r2SCAN predicts that Cu1 Nb4 Se6 Te2 [C2/m] has a cell volume V (Z = 2) of 594.4 Å³.
PBEsol predicts that Fe1 Mn2 Ni1 [P4mm] (remark: doubtful) has a cell volume V of 42.01 Å³ and a number of formula units Z of 1.
PBEsol predicts that WNiRu3 [Cm] has a cell volume V (Z = 2) of 132.8 Å³.
LDA gives C2 Hf3 N4 W3 [P321] a cell volume V (12 atoms) of 128.4 Å³.
r2SCAN+rVV10 gives Ba7SrTi8O24 [I4mm] a cell volume V of 1014 Å³ and a number of formula units Z of 2.
EAM (force field) predicts that C11b Ti$_2$Pd has a cell volume V of 103.0 Å³ and a number of atoms in the cell of 6.
PBEsol predicts that ScHf2N2 [Immm] has a cell volume V of 137.5 Å³ and a number of formula units Z of 2.
r2SCAN gives CsTlOF2 [P4/mmm] a cell volume V (5 atoms) of 91.00 Å³.
PBEsol gives K2Bi2O5 [P1] (remark: doubtful) a cell volume V of 177.2 Å³ and a number of formula units Z of 1.
r2SCAN gives As1 Ga1 O6 Si1 [P312] a cell volume V of 80.46 Å³ and a number of atoms in the cell of 9.
r2SCAN gives Ag2 Ga2 Se3 Te1 [C2] a cell volume V (16 atoms) of 420.1 Å³ and a volume per atom of 26.25 Å³.
SevenNet-0 (machine-learned potential) gives Co2 Ni2 Pd2 Si3 [Amm2] a cell volume V (Z = 2) of 219.0 Å³.
vdW-DF2 predicts that SrMgF4 [P21] has a cell volume V of 1011 Å³ and a number of atoms in the cell of 72.
MACE-MPA-0 (machine-learned potential) gives CsPrCdTe3 [Cmcm] a cell volume V (Z = 4) of 982.1 Å³ and a volume per atom of 40.92 Å³.
optB86b-vdW gives Mg1 Pt2 Sr1 Ti1 [I$\bar{4}$m2] a cell volume V (Z = 2) of 210.1 Å³ and a volume per atom of 21.01 Å³.
PBEsol predicts that As1 P1 Pt10 Tl2 [Pmmm] has a cell volume V of 226.2 Å³ and a number of formula units Z of 1.